| crystal | space group | case | theory | result | experiment |
|---|---|---|---|---|---|
| CrHfSe4 | P2/m | - | r2SCAN+rVV10 | stiffness coefficient c46 -4.7 GPa | - |
| α-RhBi2 | - | (001) face, 12.3 Å film | r2SCAN meta-GGA | average distance from each atom to its closest neighbor 2.671 Å; film thickness (nucleus to nucleus) 10.51 Å; shortest interatomic distance 2.599 Å | - |
| C15H11NO | P-1 | - | r2SCAN+rVV10 | minimum hydrogen–nitrogen bond distance d_min 1.04 Å; minimum carbon–hydrogen bond distance d_min 1.08 Å; minimum carbon–oxygen bond distance d_min 1.24 Å; distance between nearest carbon atoms 1.36 Å | - |
| LaPdAl5 | P4/mmm | - | vdW-DF3-opt1 | formation energy -0.49 eV per atom | - |
| KLi3B4O8 | R-3 | at 600 K | r2SCAN meta-GGA | median mean free path of heat-carrying phonons 13 nm; median group velocity of heat-carrying phonons 3.6 km/s; median heat-carrier lifetime 2.7 ps | - |
| NiPdPt | Cmcm | - | r2SCAN meta-GGA | unscreened Drude ħω_p 5.33 eV; minimum unscreened plasma energy over polarizations 4.46 eV; lowest plasmon frequency 23.93 eV; plasmonic quality factor −ε_1/ε_2 at 633 nm 0.64; solar absorptance α_s (opaque) 29 %; daylight transmittance of a 10 nm film 19 % | - |
| VNi | P4/nmm | - | DFT (PBEsol) | formation energy -0.18 eV per atom | - |
| Y2CuInS4 | Cmcm | - | r2SCAN meta-GGA | r.m.s. amplitude of vibration of indium parallel to the a axis at 298 K 0.166 Å; rms vibrational amplitude of In in the b direction at 298 K 0.156 Å; rms thermal displacement of In atoms parallel to c at 298 K 0.254 Å; r.m.s. amplitude of vibration of sulfur parallel to the a axis at 298 K 0.089 Å; rms vibrational amplitude of S in the b direction at 298 K 0.100 Å; rms thermal displacement of S atoms parallel to c at 298 K 0.110 Å | - |
| CoPt2Pd2 | I4/mmm | (110) face, 7.6 Å film | DFT (PBEsol) | workfunction 5.30 eV | - |
| Cd4ZnO5 | I4 | - | r2SCAN meta-GGA | stiffness coefficient c16 4.2 GPa | - |
| Ru6Cd5P | Immm | - | DFT (PBEsol) | bulk modulus B_0 147 GPa | - |
| C4H12AgCsN2O8S4 | C2/c | - | r2SCAN+SOC | spin splitting of the valence band 0.00 meV; linear spin-splitting coefficient for holes 0.00 eV Å; spin splitting of the conduction band 0.00 meV; CB spin-splitting coefficient α 0.00 eV Å | - |
| Mg3PtAu | Fmmm | - | r2SCAN meta-GGA | unscreened Drude ħω_p 5.83 eV; minimum unscreened plasma energy over polarizations 5.52 eV; lowest plasmon frequency 9.09 eV; plasmonic quality factor −ε_1/ε_2 at 633 nm 1.0; solar absorptance α_s (opaque) 27 %; daylight transmittance of a 10 nm film 33 % | - |
| scheelite-type BaWO4 | I41/a | -2.4% uniaxial strain along [001] | HSE06 hybrid DFT | a 5.699 Å; unit cell dimension c 12.41 Å; D_calc 6.347 g/cm3; average distance from each atom to its closest neighbor 1.939 Å; shortest O–X distance (X in the first shell) 1.783 Å; maximum first-shell O–neighbour separation r_max 1.783 Å | unstrained BaWO4 (tetragonal, I41/a): a = 5.614, c = 12.715 Å, density = 6.4 g/cm³ |
| TlAgUSe4 | P-1 | - | r2SCAN+rVV10 | mean net atomic charge of Tl from Bader analysis 0.59 e; mean net atomic charge of Ag from Bader analysis 0.25 e; mean net atomic charge of U from Bader analysis 1.96 e; mean net atomic charge of Se from Bader analysis -0.70 e | - |
| Ba3Sn2Sb2 | C2/m | - | r2SCAN+rVV10 | Pugh's ductility index (B/G) 1.86; compressional wave velocity 3.26 km/s; transverse wave speed c_T 1.83 km/s; mean acoustic wave velocity 2.03 km/s; Debye temperature T_D 180 K; minimum lattice thermal conductivity κ_min 0.34 W m-1 K-1 | - |